Task: estimate the r2SCAN result for LaMgPt2Ga2 (P-3m1).
Answer: bulk modulus B 107 GPa

Task: estimate the LDA result for BVO4 (#141).
Answer: bulk modulus B 298 GPa

Task: estimate the r2SCAN result for YMn3AlGe (#187).
Answer: bulk modulus B 77 GPa

Task: estimate the PBEsol result for Pt3Cd (P4/mmm).
Answer: bulk modulus B 219 GPa